We ran DFT-HSE06 on InGaV2O6 in Pna21 and found that its magnetic moment is 0.00 μB per formula unit. We ran DFT (LDA) on In2NbVO6 in R-3, No. 148 (remark: another spin order may be lower) and found that its net moment per formula unit is 1.31 μB. When CaLaAsTe in P3m1 is calculated with DFT-PBE, the magnetic moment is 0.00 μB per formula unit. When thulium stannate in Fd-3m, No. 227 is calculated with DFT-HSE06 (remark: 4f moments left out), the magnetic moment is 0.00 μB per formula unit.